Computed values

- La$_{3}$NiPt (P2$_{1}$/m): DFT-r2SCAN magnetisation 0.009 T, spin polarisation at Fermi level 13 %
- Y3O3Se (R-3): DFT-r2SCAN shear modulus 58.1 GPa, Young's modulus 147 GPa, Poisson ratio 0.27, density 5.16 g/cm³, hydrostatic bulk modulus 105 GPa, universal anisotropy index 0.07
- Nb$_{5}$TiCN$_{5}$ (P3m1): rev-vdW-DF2 (remark: doubtful: it includes the strain energy of another functional's geometry) energy of formation -1.23 eV per atom
- Hg$_{4}$Te$_{3}$S (P$\bar{4}$m2): r²SCAN+rVV10 permittivity at 633 nm (ε1) 10, permittivity at 633 nm (ε2) 10
- Na2UTiSe4 (P2/m): r²SCAN shifted to the HSE06 gap refractive index at long wavelengths 3.04, electronic permittivity 9.23, refractive index at 589 nm 2.21, birefringence at long wavelengths 1.062, birefringence at 589 nm 0.429, onset of direct absorption at 1 per μm 1.14 eV
- Zr$_{6}$Pt$_{2}$P (P$\bar{6}$2m): DFT-r2SCAN resistivity times mean free path along worst axis 38.1 ×10⁻¹⁶ Ω m²
- Y$_{4}$ZrN$_{5}$ (C2/m): DFT-r2SCAN volume 14.0 Å³ per atom
- MgScCl$_{4}$ (P3m1): r²SCAN+rVV10 calculated band gap 0.30 eV